Computed values

formula & symmetry & theory & volume of the conventional unit cell [Å³] & number of formula units Z \\
\hline
orthorhombic AuSn$_{2}$Sb$_{2}$ & Aea2 & DFT-PBEsol & 507.7 & 4 \\